Calculated properties

When the (110) surface of B20 PtAl (P213) (ending in Pt over PtAl) is calculated with r2SCAN, the direction-averaged surface stress (tensile positive) is 1.5 N/m.